Calculated properties

Formula & Space group & Method & Isochoric heat capacity (50 K) [J/(mol K)] & Isochoric heat capacity (100 K) [J/(mol K)] & Isochoric heat capacity (200 K) [J/(mol K)] & Isochoric heat capacity (298 K) [J/(mol K)] & Isochoric heat capacity (600 K) [J/(mol K)] & Isochoric heat capacity (1000 K) [J/(mol K)] \\
\hline
Sr$_3$TaAs$_3$O & Pnma, no. 62 & r2SCAN+rVV10 & 71.2 & 131.2 & 171.2 & 184.8 & 195.2 & 197.6 \\
BaCuSF & P4/nmm, no. 129 & r²SCAN & 35.2 & 65.2 & 87.6 & 94.0 & 98.4 & 99.2 \\
SrSe2O5 & P-1 & r²SCAN & 39.2 & 84.0 & 131.2 & 156.0 & 184.8 & 193.6 \\
BaLa$_2$O$_4$ & Fd-3m, no. 227 & r²SCAN & 37.8 & 85.4 & 135.8 & 154.7 & 169.4 & 172.9 \\
LiNb$_3$O$_8$ & Cm, no. 8 & r²SCAN & 32 & 95 & 181 & 226 & 275 & 289 \\
CaBe$_2$N$_2$ & I4/mcm, no. 140 & r²SCAN & 6.5 & 26.0 & 55.0 & 75.5 & 106.0 & 117.0 \\
Ca$_3$InP$_3$ & Pnma, no. 62 & r²SCAN & 39.9 & 99.4 & 147.7 & 161.7 & 171.5 & 173.6 \\
CeSe2Br2 & C2/m & r2SCAN+rVV10 & 61.5 & 97.0 & 115.5 & 120.5 & 123.5 & 124.5 \\